Computed values

Within r²SCAN, NaPbPdF$_6$ (P4$_2$nm) is found to have a magnetization of 0.082 T. NaPb$_2$NpBr$_8$ (P2/m) was studied in r²SCAN+U, where its magnetization equals 0.11 T. Na$_2$LiCe$_3$S$_6$ (C2/m) was studied in r²SCAN, where its magnetization equals 0.12 T. Within r²SCAN, CuMnCrSe$_4$ (Imma) is found to have a magnetization of 0.50 T and a spin polarization ratio at the Fermi level of 78 %. Tl2NpI2Br4 (C2/m) was studied in r²SCAN+U, where its magnetization equals 0.10 T. Co$_3$Si (Pnma) was studied in r²SCAN, where its magnetization equals 0.12 T and its spin polarization ratio at the Fermi level equals -30 %. Cs$_2$RbTiBr$_6$ (Pmmn) was studied in r²SCAN+U+rVV10, where its magnetization equals 0.030 T. Within r²SCAN, WFe$_{22}$B$_6$ (F-43m) is found to have a magnetization of 2.00 T and a spin polarization ratio at the Fermi level of -31 %. PtGaO$_4$ (I4$_1$md) was studied in r²SCAN, where its magnetization equals 0.19 T and its spin polarization ratio at the Fermi level equals -89 %. Cs$_2$KNpF$_6$ (R-3m) was studied in r²SCAN+U, where its magnetization equals 0.20 T. Within r²SCAN, Y$_{10}$RuZn$_3$ (P6$_3$/mmc) is found to have a magnetization of 0.035 T and a spin polarization ratio at the Fermi level of 3 %. Nb2TeSe3 (P3m1) was studied in r²SCAN+rVV10, where its magnetization equals 0.14 T and its spin polarization ratio at the Fermi level equals -54 %. Within r²SCAN, ScRh$_2$Bi (Fm-3m) is found to have a magnetization of 0.11 T and a spin polarization ratio at the Fermi level of -53 %. NiIr$_3$O$_6$ (P2/m) was studied in r²SCAN, where its magnetization equals 0.17 T and its spin polarization ratio at the Fermi level equals 50 %. Y$_5$Zn$_2$Te (I4/mcm) was studied in r²SCAN, where its magnetization equals 0.071 T and its spin polarization ratio at the Fermi level equals 36 %. CsZnUS$_3$ (Cmcm) was studied in r²SCAN+rVV10, where its magnetization equals 0.21 T. Y$_3$Ir$_2$Ge$_2$ (Pbcm) was studied in r²SCAN, where its magnetization equals 0.051 T and its spin polarization ratio at the Fermi level equals 12 %. La3Np2O10 (P-1) was studied in r²SCAN+U, where its magnetization equals 0.16 T. W$_2$CrRh$_9$ (P4/mmm) was studied in r²SCAN, where its magnetization equals 0.17 T and its spin polarization ratio at the Fermi level equals 33 %. Within r²SCAN, LiAm(CN$_2$)$_2$ (P2$_1$/m) is found to have a magnetization of 0.72 T. Am2CrGa6 (Fm-3m) was studied in r²SCAN, where its magnetization equals 0.67 T and its spin polarization ratio at the Fermi level equals 25 %. Within r²SCAN, ScTi5Ga6 (C2/m) is found to have a magnetization of 0.13 T and a spin polarization ratio at the Fermi level of -1 %. Zr$_{12}$Co$_5$Bi (Immm) was studied in r²SCAN, where its magnetization equals 0.13 T and its spin polarization ratio at the Fermi level equals 32 %. FrNa$_4$Hg$_3$F$_{12}$ (Im-3) was studied in r²SCAN, where its magnetization equals 0.039 T and its spin polarization ratio at the Fermi level equals -100 %. V$_2$O$_3$(OH) (Pm) was studied in r²SCAN+U, where its magnetization equals 0.55 T. Sr$_3$NbO$_6$ (P2$_1$/c) was studied in r²SCAN, where its magnetization equals 0.076 T and its spin polarization ratio at the Fermi level equals -99 %. Within r²SCAN, Y2TiRuSi2 (P-4m2) is found to have a magnetization of 0.077 T and a spin polarization ratio at the Fermi level of 24 %. K$_2$InNpCl$_6$ (C2/m) was studied in r²SCAN+rVV10, where its magnetization equals 0.14 T. Bi$_6$AmO$_{12}$ (R-3) was studied in r²SCAN, where its magnetization equals 0.11 T. Within r²SCAN, FeCoRuAl (F-43m) is found to have a magnetization of 1.11 T and a spin polarization ratio at the Fermi level of -37 %. KNp(AsO$_4$)$_2$ (C2/m) was studied in r²SCAN, where its magnetization equals 0.11 T. Within r²SCAN, Rh$_2$MnSi (P4/mmm) is found to have a magnetization of 1.08 T and a spin polarization ratio at the Fermi level of 50 %.